Calculated properties

Q: What does r²SCAN+U give for rhombohedral CoPtO2 (R-3m)?
A: The unit-cell volume (hexagonal axes, Z = 3) is 123.1 Å³.

Q: What does HSE give for trigonal YAgTe2 (P3m1)?
A: The unit-cell volume is 128.0 Å³ and the number of atoms in the cell is 4.

Q: What does GGA-PBEsol give for HfPtSi (Imm2)?
A: The unit-cell volume (12 atoms) is 194.4 Å³.

Q: What does r²SCAN give for rhombohedral Ca3MgAl8 (R3m)?
A: The unit-cell volume (hexagonal axes, Z = 3) is 739.1 Å³.

Q: What does r²SCAN give for hexagonal HfMnZn2 (P63/mmc)?
A: The unit-cell volume is 756.5 Å³, the number of formula units Z is 12 and the volume per atom is 15.76 Å³.

Task: estimate the r²SCAN+rVV10 result for K2NaLiNb4O8 (P-3m1).
Answer: unit-cell volume (16 atoms) 180.5 Å³

Task: estimate the RPBE result for rhombohedral MoSiC2 (R3m).
Answer: unit-cell volume (hexagonal axes, Z = 3) 142.7 Å³

Q: What does PET-MAD-S 1.6 (machine-learned potential) give for chalcopyrite AgInTe2?
A: The unit-cell volume is 544.8 Å³, the number of atoms in the cell is 16 and the volume per atom is 34.05 Å³.

Q: What does GGA-PBEsol give for cubic LiPdIn2 (Fm-3m)?
A: The unit-cell volume (16 atoms) is 276.3 Å³.

Task: estimate the PET-OMat-S (machine-learned potential) result for cubic CaPt2Cd (Fm-3m).
Answer: unit-cell volume 309.7 Å³ and number of formula units Z 4

Q: What does GGA-PBEsol give for tetragonal ScLa (P4/nmm)?
A: The unit-cell volume (4 atoms) is 114.5 Å³.

Q: What does r²SCAN+U give for rhombohedral BaPuCl6 (R-3)?
A: The unit-cell volume (hexagonal axes) is 798.7 Å³ and the number of atoms in the cell is 24.

Task: estimate the r²SCAN result for tetragonal Ba4SbAs (P4/mmm).
Answer: unit-cell volume 260.1 Å³ and number of formula units Z 1

Task: estimate the PET-OMat-S (machine-learned potential) result for MgScInZn (Pmmm).
Answer: unit-cell volume 81.80 Å³, number of formula units Z 1 and volume per atom 20.45 Å³

Q: What does PET-OMat-S (machine-learned potential) give for tetragonal PtAg6 (I4/mmm)?
A: The unit-cell volume (Z = 2) is 243.3 Å³ and the volume per atom is 17.38 Å³.

Task: estimate the r²SCAN+rVV10 result for CuZn2AlSe4 (I-4).
Answer: unit-cell volume (16 atoms) 350.1 Å³

Task: estimate the WC result for cubic PtSbS (P213).
Answer: unit-cell volume 237.3 Å³ and number of formula units Z 4

Task: estimate the Stillinger-Weber (force field) result for monoclinic Zn3S2Se (Cc).
Answer: unit-cell volume (Z = 4) 504.6 Å³

Task: estimate the SevenNet-l3i5 (machine-learned potential) result for cubic ZrOSe (P213).
Answer: unit-cell volume 204.7 Å³ and number of atoms in the cell 12

Q: What does GGA-PBEsol give for Cu4AlGa3Se2Te6 (P1)?
A: The unit-cell volume is 408.6 Å³, the number of formula units Z is 1 and the volume per atom is 25.54 Å³.

Task: estimate the r²SCAN+rVV10 result for orthorhombic TlZnCrO4(OH) (Pnma).
Answer: unit-cell volume (36 atoms) 446.8 Å³

Q: What does r²SCAN give for vacancy-ordered double perovskite Rb2HfCl6 (Fm-3m)?
A: The unit-cell volume (36 atoms) is 1058 Å³ and the volume per atom is 29.39 Å³.

Q: What does GGA-PBEsol give for monoclinic Al3In3Ga2P2As6 (Pm)?
A: The unit-cell volume is 384.4 Å³ and the number of formula units Z is 1.

Task: estimate the r²SCAN result for tetragonal Y5Ir2Ge (I4/mcm).
Answer: unit-cell volume 773.4 Å³ and number of atoms in the cell 32

Task: estimate the GGA-PBE result for VNbO4 (Cmmm).
Answer: unit-cell volume (Z = 2) 133.8 Å³

Task: estimate the r²SCAN result for Ni4GaSi7 (R3m).
Answer: unit-cell volume (hexagonal axes) 472.7 Å³ and number of atoms in the cell 36

Q: What does GGA-PBE give for In2GaAlO6 (Cm)?
A: The unit-cell volume is 244.7 Å³ and the number of formula units Z is 2.

Q: What does LDA give for rhombohedral ZrNbC2 (R-3m)?
A: The unit-cell volume (hexagonal axes, Z = 3) is 140.1 Å³ and the volume per atom is 11.68 Å³.

Q: What does PET-OMAD-S (machine-learned potential) give for trigonal ordered Mo0.5W0.5SiC2 (P3m1)?
A: The unit-cell volume is 91.65 Å³ and the number of atoms in the cell is 8.

Task: estimate the GGA-PBE result for orthorhombic LaTaO4.
Answer: unit-cell volume (24 atoms) 337.1 Å³

Task: estimate the r²SCAN result for monoclinic InGa3N4 (Cm).
Answer: unit-cell volume 590.9 Å³ and number of formula units Z 6

Q: What does optB86b-vdW give for rhombohedral LaPd2Ga (R-3m)?
A: The unit-cell volume (hexagonal axes) is 245.1 Å³ and the number of formula units Z is 3.